With HSE06, we obtain for AlGePo (space group R-3m, no. 166) a magnetic moment of 0.00 μB/atom. Calculations on K2CeThSe4 (space group P2/m, no. 10) with r²SCAN+rVV10 yield a magnetic moment of 0.00 μB/atom. Calculations on Ni3Te2 (space group P21/m, no. 11) with r2SCAN yield a magnetic moment of 0.00 μB/atom. Calculations on Fe5Rh2Pt5 (space group C2/m, no. 12) with r2SCAN yield a magnetic moment of 1.57 μB/atom.